DFT results

crystal & space group & theory & average volume per atom [Å^3/atom] \\
\hline
BaPdGaGe2 & Fmm2 & PBEsol & 21.3 \\
Zn2SiSe4 & I-4, #82 & r2SCAN & 23.3 \\
AcPtI & P-3m1 & r2SCAN & 36.3 \\
Ti4AuSiN2 & P-6m2 & r2SCAN & 12.8 \\